First-principles data

HSE12s gives VCrB2 (Amm2, No. 38) (at a pressure of 10 GPa) a lowest zone-center optical phonon frequency (negative if imaginary) of 300.8 cm-1.

HSE06+BSE gives Ba2CaB2O6 (C2/m) a binding energy E_bind of the lowest momentum-direct exciton of 0.687 eV and an index of refraction n at a wavelength of 589 nm accounting for electron-hole attraction of 1.908.

DFT (r2SCAN) gives ferroelectric lithium tantalate a percentage change in lattice constant a for a volume change of 1% of 0.38 and a per cent change in c-axis length for a unit-cell volume change of 1 per cent of 0.23.

r2SCAN+D4+SOC gives Ga2AlSb3 (C2221, No. 20) (remark: doubtful: it includes the strain energy of another functional's geometry) a ΔE_f of -0.2 eV per atom.